Computed values

When orthorhombic AgNa₃S₂ (Ibam) is calculated with HSE06, the calculated VBM–CBM gap is 3.29 eV.